Calculated properties

Q: What does DFT (r2SCAN) give for calcium palladium silicide (Ca3Pd4Si2) [C2/m, no. 12]?
A: The dNN(Pd–Si) is 2.48 Å and the dNN(Ca–Pd) is 2.97 Å.